DFT results

V5Ir [Cmmm] | DFT-PBEsol | cell volume 155.5 Å³ | number of formula units Z 2
β′-ZnCu | PW91 | cell volume (2 atoms) 25.62 Å³
LaMgPdSi2 [I-4m2] | DFT-r2SCAN | cell volume 193.3 Å³ | number of atoms in the cell 10 | volume per atom 19.33 Å³
Ti3Cu2In3 [P-62m] | DFT-PBEsol | cell volume 134.7 Å³ | number of formula units Z 1
CuMn(CO3)2 [P21/c] | r²SCAN+U | cell volume (20 atoms) 196.2 Å³
RbCrSe2 [R-3m] | r²SCAN+rVV10 | cell volume (hexagonal axes, 12 atoms) 292.7 Å³
MnFeB2 [Amm2] | AM05 | cell volume (Z = 2) 63.21 Å³
C10H9Cl2NO3 [P-1] | r²SCAN+rVV10 | cell volume (50 atoms) 525.5 Å³ | volume per atom 10.51 Å³
zinc-blende GaSb [F-43m] | PET-OMAD-S (machine-learned potential) | cell volume 228.0 Å³ | number of atoms in the cell 8
MnGaGe [P4/nmm] | DFT-PBEsol | cell volume (Z = 2) 86.57 Å³
MgZn4 [I4/m] | r²SCAN+D4 | cell volume 152.4 Å³ | number of formula units Z 2
ZnCr2Te4 [Fd-3m] | DFT-PBE | cell volume 1494 Å³ | number of formula units Z 8 | volume per atom 26.68 Å³